LiCs3P2O7 in C2221 by r2SCAN => mean electron effective mass 0.47 electron masses
In3Ag2PtY3 in P-62m by r2SCAN => unscreened plasma energy of free electrons 3.59 eV, least unscreened plasma energy over polarisations 2.60 eV, lowest plasmon 12.45 eV, plasmonic quality −ε1/ε2 at 633 nm 0.09, sunlight absorbed by an opaque piece 45 %, daylight through a 10 nm film 28 %
IrZrP in Pnma by r2SCAN => states at Fermi level with spin-orbit coupling 0.14 per eV per atom, cohesive energy with spin-orbit coupling 6.37 eV/atom
CrGaBiO6 in P42nm by r2SCAN => electron mass (in the ab plane) 3.4 m_e
elemental selenium in P21 by r²SCAN+D3(BJ) (remark: doubtful) => hole mass (harmonic mean over directions) 0.426 m_e [measured: Se (trigonal, P3121): hole mass = 1.4 m_e (density-of-states)]
PtRhTi2Ge2 in P-6m2 by PET-OMat-S (machine-learned potential) => volume 15.3 Å³ per atom
Sn2Sc4CN in P-3m1 by r2SCAN => resistivity times mean free path along worst axis 177 ×10⁻¹⁶ Ω m²
ZnCoHf2 in P4/mmm by r2SCAN => electrons per atom (filled shells, Hf 5d) 3.4, band centre from the Fermi level (filled shells, Hf 5d) -2.14 eV, electrons per atom (filled shells, Co 3d) 7.7, band centre from the Fermi level (filled shells, Co 3d) -2.40 eV, electrons per atom (filled shells, Zn 3d) 9.9, band centre from the Fermi level (filled shells, Zn 3d) -7.46 eV
NBT in Pmm2 by SevenNet-l3i5 (machine-learned potential) => volume 13.3 Å³ per atom
AlGaSb2 in P-4m2, C_Sb, at the chemical potential limit most favorable to the defect by r²SCAN+rVV10 with HSE06 band edges => formation energy with Fermi level at valence band top (charge 0) 2.42 eV, formation energy with Fermi level at valence band top (charge -1) 2.44 eV
cubic CdS(100)/GaAs(100), fit 2 by HSE06 (remark: this method missed its lab check) => conduction offset (film less substrate) -0.40 eV
Co2Zr6N (100) surface in C2/m by r2SCAN => surface energy 1.78 J/m²
Sn4Cu4Gd3 in Immm by r2SCAN => states at Fermi level with spin-orbit coupling 0.21 per eV per atom
RbNi2F6 in Fd-3m by r²SCAN+U => states at the Fermi level per eV per atom of its element (Ni 3d) 0.32, states at the Fermi level per eV per atom of its element (F 2p) 0.13
Cr2SnTeO8 in Cmmm, at 600 K by r²SCAN+U => lattice thermal conductivity (a) 14 W/(m K), lattice thermal conductivity (b) 11 W/(m K), lattice thermal conductivity (c) 20 W/(m K)
Zn4RhNi15 in P4/mmm by r2SCAN => formation energy -0.09 eV per atom